MgHfZrAg (P4mm); DFT (r2SCAN); unit cell volume: 83.88 Å³; number of atoms in the cell: 4
LiIr2Zn (P-3m1); DFT (r2SCAN); conventional cell volume: 54.60 Å³; number of formula units Z: 1; volume per atom: 13.65 Å³